According to r²SCAN, tetragonal NiRh2Ti in P4/mmm, No. 123 (remark: metallic, and in good metals electrons carry most of the heat) has a bulk over shear modulus of 1.92, a longitudinal sound speed of 6.28 km/s, a transverse sound speed of 3.48 km/s, a mean sound speed of 3.87 km/s, a Debye temperature of 489 K and a minimum lattice thermal conductivity of 1.3 W/(m K).
According to r²SCAN, Y4Ni3Pd in Pm (remark: metallic, and in good metals electrons carry most of the heat) has a bulk over shear modulus of 4.34, a longitudinal sound speed of 4.04 km/s, a transverse sound speed of 1.69 km/s, a mean sound speed of 1.92 km/s, a Debye temperature of 208 K and a minimum lattice thermal conductivity of 0.55 W/(m K).
According to r2SCAN+U, triclinic Ca3Fe7O24Si6 in P1, No. 1 has a bulk over shear modulus of 2.01, a longitudinal sound speed of 7.85 km/s, a transverse sound speed of 4.29 km/s, a mean sound speed of 4.78 km/s, a Debye temperature of 649 K and a minimum lattice thermal conductivity of 1.9 W/(m K).
According to r²SCAN, orthorhombic AsNSrZn2 in Cmcm, No. 63 has a bulk over shear modulus of 2.05, a longitudinal sound speed of 4.68 km/s, a transverse sound speed of 2.55 km/s, a mean sound speed of 2.84 km/s, a Debye temperature of 325 K and a minimum lattice thermal conductivity of 0.81 W/(m K).
At the r²SCAN level, monoclinic Bi2CuO6Sb in P2_1/c, No. 14 shows a bulk over shear modulus of 1.99, a longitudinal sound speed of 3.85 km/s, a transverse sound speed of 2.11 km/s, a mean sound speed of 2.36 km/s, a Debye temperature of 293 K and a minimum lattice thermal conductivity of 0.79 W/(m K).
According to r²SCAN, orthorhombic CaPdSn in Pnma, No. 62 (remark: metallic, and in good metals electrons carry most of the heat) has a bulk over shear modulus of 2.80, a longitudinal sound speed of 4.09 km/s, a transverse sound speed of 2.01 km/s, a mean sound speed of 2.26 km/s, a Debye temperature of 238 K and a minimum lattice thermal conductivity of 0.56 W/(m K).
At the r²SCAN level, Mg4RhAu2 in R-3m (remark: metallic, and in good metals electrons carry most of the heat) shows a bulk over shear modulus of 2.34, a longitudinal sound speed of 4.12 km/s, a transverse sound speed of 2.15 km/s, a mean sound speed of 2.40 km/s, a Debye temperature of 272 K and a minimum lattice thermal conductivity of 0.68 W/(m K).
According to r²SCAN, tetragonal Al7GeY12 in I4/mcm, No. 140 (remark: metallic, and in good metals electrons carry most of the heat) has a bulk over shear modulus of 1.46, a longitudinal sound speed of 5.30 km/s, a transverse sound speed of 3.17 km/s, a mean sound speed of 3.51 km/s, a Debye temperature of 351 K and a minimum lattice thermal conductivity of 0.73 W/(m K).
At the r²SCAN level, monoclinic B4Hf3Mo in Pm, No. 6 (remark: metallic, and in good metals electrons carry most of the heat) shows a bulk over shear modulus of 1.28, a longitudinal sound speed of 6.32 km/s, a transverse sound speed of 3.91 km/s, a mean sound speed of 4.31 km/s, a Debye temperature of 559 K and a minimum lattice thermal conductivity of 1.5 W/(m K).
According to r²SCAN, tetragonal FePt9Sn2 in P4/mmm, No. 123 (remark: metallic, and in good metals electrons carry most of the heat) has a bulk over shear modulus of 3.18, a longitudinal sound speed of 4.26 km/s, a transverse sound speed of 2.00 km/s, a mean sound speed of 2.25 km/s, a Debye temperature of 268 K and a minimum lattice thermal conductivity of 0.73 W/(m K).
According to r²SCAN, Ti2Pt2GaSb in I-42d has a bulk over shear modulus of 2.47, a longitudinal sound speed of 4.85 km/s, a transverse sound speed of 2.48 km/s, a mean sound speed of 2.78 km/s, a Debye temperature of 312 K and a minimum lattice thermal conductivity of 0.77 W/(m K).
At the r²SCAN level, La3Mg4Ga4 in Immm (remark: metallic, and in good metals electrons carry most of the heat) shows a bulk over shear modulus of 1.31, a longitudinal sound speed of 4.76 km/s, a transverse sound speed of 2.93 km/s, a mean sound speed of 3.23 km/s, a Debye temperature of 333 K and a minimum lattice thermal conductivity of 0.71 W/(m K).
According to r2SCAN+rVV10, orthorhombic CdSTe4Zn4 in Imm2, No. 44 has a bulk over shear modulus of 2.30, a longitudinal sound speed of 3.92 km/s, a transverse sound speed of 2.06 km/s, a mean sound speed of 2.30 km/s, a Debye temperature of 227 K and a minimum lattice thermal conductivity of 0.49 W/(m K).
According to r2SCAN+rVV10, Mn2Ga2Se5 in P-3m1 has a bulk over shear modulus of 1.92, a longitudinal sound speed of 3.68 km/s, a transverse sound speed of 2.04 km/s, a mean sound speed of 2.27 km/s, a Debye temperature of 239 K and a minimum lattice thermal conductivity of 0.54 W/(m K).
According to r²SCAN, Hf6FeIn2 in P-62m (remark: metallic, and in good metals electrons carry most of the heat) has a bulk over shear modulus of 2.09, a longitudinal sound speed of 3.93 km/s, a transverse sound speed of 2.12 km/s, a mean sound speed of 2.37 km/s, a Debye temperature of 256 K and a minimum lattice thermal conductivity of 0.60 W/(m K).
At the r²SCAN level, rhombohedral Al5Ca2Zn12 in R-3m, No. 166 (remark: metallic, and in good metals electrons carry most of the heat) shows a bulk over shear modulus of 1.69, a longitudinal sound speed of 5.10 km/s, a transverse sound speed of 2.93 km/s, a mean sound speed of 3.26 km/s, a Debye temperature of 382 K and a minimum lattice thermal conductivity of 0.95 W/(m K).
According to r²SCAN, monoclinic Ga10O20PtSr3 in C2/m, No. 12 has a bulk over shear modulus of 2.09, a longitudinal sound speed of 5.62 km/s, a transverse sound speed of 3.03 km/s, a mean sound speed of 3.39 km/s, a Debye temperature of 429 K and a minimum lattice thermal conductivity of 1.2 W/(m K).
According to r²SCAN, tetragonal Ir5Nb4Ti in P4/mmm, No. 123 (remark: metallic, and in good metals electrons carry most of the heat) has a bulk over shear modulus of 2.50, a longitudinal sound speed of 5.31 km/s, a transverse sound speed of 2.72 km/s, a mean sound speed of 3.04 km/s, a Debye temperature of 362 K and a minimum lattice thermal conductivity of 0.96 W/(m K).
According to r²SCAN, tetragonal Ca2RhSrY in P4/mmm, No. 123 (remark: metallic, and in good metals electrons carry most of the heat) has a bulk over shear modulus of 1.90, a longitudinal sound speed of 4.13 km/s, a transverse sound speed of 2.30 km/s, a mean sound speed of 2.56 km/s, a Debye temperature of 233 K and a minimum lattice thermal conductivity of 0.45 W/(m K).
According to r²SCAN, monoclinic Au2Ba3Sn2 in C2/m, No. 12 (remark: metallic, and in good metals electrons carry most of the heat) has a bulk over shear modulus of 2.34, a longitudinal sound speed of 2.80 km/s, a transverse sound speed of 1.46 km/s, a mean sound speed of 1.63 km/s, a Debye temperature of 149 K and a minimum lattice thermal conductivity of 0.30 W/(m K).
According to r²SCAN, Sc4Ag2GaAl in R-3m (remark: metallic, and in good metals electrons carry most of the heat) has a bulk over shear modulus of 2.08, a longitudinal sound speed of 5.24 km/s, a transverse sound speed of 2.84 km/s, a mean sound speed of 3.17 km/s, a Debye temperature of 349 K and a minimum lattice thermal conductivity of 0.83 W/(m K).
According to r²SCAN, BaSr2Ag2Sn2 in R-3m (remark: metallic, and in good metals electrons carry most of the heat) has a bulk over shear modulus of 1.51, a longitudinal sound speed of 3.28 km/s, a transverse sound speed of 1.94 km/s, a mean sound speed of 2.15 km/s, a Debye temperature of 200 K and a minimum lattice thermal conductivity of 0.39 W/(m K).
At the r2SCAN+rVV10 level, GaV2Te4 in C2/m (remark: metallic, and in good metals electrons carry most of the heat) shows a bulk over shear modulus of 2.13, a longitudinal sound speed of 3.43 km/s, a transverse sound speed of 1.84 km/s, a mean sound speed of 2.06 km/s, a Debye temperature of 208 K and a minimum lattice thermal conductivity of 0.45 W/(m K).
At the r²SCAN level, tetragonal InNi4Ti5 in P4/m, No. 83 (remark: metallic, and in good metals electrons carry most of the heat) shows a bulk over shear modulus of 3.02, a longitudinal sound speed of 5.75 km/s, a transverse sound speed of 2.75 km/s, a mean sound speed of 3.10 km/s, a Debye temperature of 378 K and a minimum lattice thermal conductivity of 1.1 W/(m K).
At the r2SCAN+rVV10 level, monoclinic As3BiSe2Y6 in C2/m, No. 12 (remark: metallic, and in good metals electrons carry most of the heat) shows a bulk over shear modulus of 1.53, a longitudinal sound speed of 4.90 km/s, a transverse sound speed of 2.89 km/s, a mean sound speed of 3.21 km/s, a Debye temperature of 325 K and a minimum lattice thermal conductivity of 0.69 W/(m K).
At the r²SCAN level, tetragonal Ag3Al4Ba2In in P-4m2, No. 115 (remark: metallic, and in good metals electrons carry most of the heat) shows a bulk over shear modulus of 2.04, a longitudinal sound speed of 4.02 km/s, a transverse sound speed of 2.19 km/s, a mean sound speed of 2.44 km/s, a Debye temperature of 251 K and a minimum lattice thermal conductivity of 0.56 W/(m K).
According to r²SCAN, glaserite-type K3Na(SeO4)2 in P-3m1 has a bulk over shear modulus of 1.64, a longitudinal sound speed of 4.40 km/s, a transverse sound speed of 2.55 km/s, a mean sound speed of 2.83 km/s, a Debye temperature of 336 K and a minimum lattice thermal conductivity of 0.84 W/(m K).
According to r²SCAN, rhombohedral Mn4NbZr in R3m, No. 160 (remark: metallic, and in good metals electrons carry most of the heat) has a bulk over shear modulus of 0.97, a longitudinal sound speed of 5.39 km/s, a transverse sound speed of 3.55 km/s, a mean sound speed of 3.88 km/s, a Debye temperature of 461 K and a minimum lattice thermal conductivity of 1.1 W/(m K).
At the r²SCAN level, tetragonal As2FeZr in P4/nmm, No. 129 (remark: metallic, and in good metals electrons carry most of the heat) shows a bulk over shear modulus of 2.23, a longitudinal sound speed of 5.22 km/s, a transverse sound speed of 2.77 km/s, a mean sound speed of 3.09 km/s, a Debye temperature of 359 K and a minimum lattice thermal conductivity of 0.91 W/(m K).
At the r²SCAN level, tetragonal Mn2Ru3V in P4/mmm, No. 123 (remark: metallic, and in good metals electrons carry most of the heat) shows a bulk over shear modulus of 1.94, a longitudinal sound speed of 6.25 km/s, a transverse sound speed of 3.46 km/s, a mean sound speed of 3.85 km/s, a Debye temperature of 482 K and a minimum lattice thermal conductivity of 1.3 W/(m K).
At the r²SCAN level, Sc3Co2Ga in P4/mmm (remark: metallic, and in good metals electrons carry most of the heat) shows a bulk over shear modulus of 1.45, a longitudinal sound speed of 5.84 km/s, a transverse sound speed of 3.50 km/s, a mean sound speed of 3.87 km/s, a Debye temperature of 451 K and a minimum lattice thermal conductivity of 1.1 W/(m K).
According to r²SCAN, orthorhombic IrLaPd in Imma, No. 74 (remark: metallic, and in good metals electrons carry most of the heat) has a bulk over shear modulus of 3.29, a longitudinal sound speed of 4.10 km/s, a transverse sound speed of 1.91 km/s, a mean sound speed of 2.15 km/s, a Debye temperature of 238 K and a minimum lattice thermal conductivity of 0.61 W/(m K).